Simulation summary

Cl6 Li1 Tc1 [C2/m, #12] | LDA | cell volume: 320.5 Å³ | number of atoms in the cell: 16 | volume per atom: 20.03 Å³